As2S5 (Fdd2) by r2SCAN+rVV10 -> cell volume (56 atoms) 1579 Å³
Li2LaYS4 (I-4m2) by PBEsol -> unit cell volume (Z = 2) 344.2 Å³
FeCo (No. 35) by PBEsol -> unit cell volume (12 atoms) 130.3 Å³
Ga₅YLa₄ (No. 123) by PET-OMat-S (machine-learned potential) -> unit cell volume 260.9 Å³, number of atoms in the cell 10
InAl4Sb4As (R3m) by PBEsol -> volume of the conventional unit cell (hexagonal axes, 30 atoms) 866.8 Å³
VZn₂O₄ (No. 74) by r2SCAN+U -> conventional cell volume (Z = 4) 295.7 Å³
HgBe₃Se₄ (No. 215) by SCAN -> cell volume V (Z = 1) 158.4 Å³, volume per atom 19.80 Å³
Al₂CuCo (No. 123) by SevenNet-l3i5 (machine-learned potential) (remark: doubtful: it relaxed to a cell whose proportions differ from the given one's by over 8%) -> volume of the unit cell (Z = 1) 51.20 Å³